DFT results

r2SCAN run on YTiIr [P4/nmm] finished: color coordinate L* = 69, CIE a* = 18, CIE b* = -3, CIE 1976 a,b chroma = 18
r2SCAN run on La3MgAl2 [P-3m1] finished: color coordinate L* = 82, CIE a* = -2, CIE b* = -3, CIE 1976 a,b chroma = 4